DFT results

r²SCAN predicts that CsTl$_3$F$_6$ [P2$_1$/c] has a Cs 5p orbital occupancy per atom of 5.9, an occupied Cs 5p band center relative to the valence band maximum of -6.07 eV, a Tl 6s orbital occupancy per atom of 1.4, an occupied Tl 6s band center relative to the valence band maximum of -2.55 eV, a Tl 6p orbital occupancy per atom of 0.5 and an occupied Tl 6p band center relative to the valence band maximum of -2.96 eV.
SevenNet-0 (machine-learned potential) gives L12 HfPt$_3$ (ε$_{biax}$ = -0.75% in the (001) plane) a frequency of the lowest Γ-point optical mode (negative values denote imaginary frequencies) of 48.59 1/cm.
r²SCAN+SOC predicts that Al$_2$SbAs [P$\bar{4}$m2] (remark: The undoped crystal's own electrons and holes change the coefficient by 10 μV/K or more up to 10¹⁸ per cm³ at 900 K, and the second set's often at heavier doping and lower temperature too. Those values hang on the gap, and on giving electrons and holes the same relaxation time. r2SCAN usually makes a gap too narrow. HSE06 gives these bands a gap of 1.14 eV) has an intrinsic carrier density at 600 K of 2.2e+15 per cm³ and an intrinsic carrier density at 900 K of 9.7e+16 per cm³.
r²SCAN gives ThHf$_5$N$_8$ [P4$_3$32] an incompressibility of 212 GPa.
r²SCAN+U gives Cr3BO6 [Pnma] (at 600 K) an upper cut-off frequency enclosing 50% of the integrated spectral thermal conductivity κ(ω) of 107 1/cm and an upper cut-off frequency enclosing 90% of the integrated spectral thermal conductivity κ(ω) of 210 1/cm.
r²SCAN+U predicts that SrZnNiF6 [P-31c] has a 298 K rms displacement ⟨u_c²⟩^(1/2) of fluorine atoms of 0.134 Å and an rms displacement of F perpendicular to c at 298 K of 0.123 Å.
r²SCAN predicts that La8PdIn2 [Immm] has a formation enthalpy of -0.4 eV atom⁻¹.
vdW-DF-cx gives the (100) surface of TiIrCoGe [I-4m2] (7.7 Å film) a WF of 4.1 eV.
r²SCAN+rVV10 gives Na$_3$Y$_2$ScSe$_6$ [C2/m] a distance to the convex hull of 7 meV/atom, an atomisation energy per atom of 4.65 eV atom⁻¹ and a density of 4.35 g cm⁻³.
MGGAC predicts that PuIr$_3$B$_2$ [P6/mmm] (ε$_{biax}$ = +2.4% in the (0001) plane) has a magnetic moment of 0.9 μ_B/atom.
r²SCAN predicts that Li$_2$CaCeF$_8$ [I$\bar{4}$] has a formation enthalpy of -3.8 eV atom⁻¹.
r²SCAN with HSE06 band edges gives interstitial N in Ga7BN8 [Cm] (remark: further charges may be stable) a transition level ε(0/1-) measured from the VBM of 2.45 eV, a transition level ε(0/1-) measured down from the CBM of 0.94 eV and a transition level ε(1-/3-) measured from the VBM of 3.15 eV.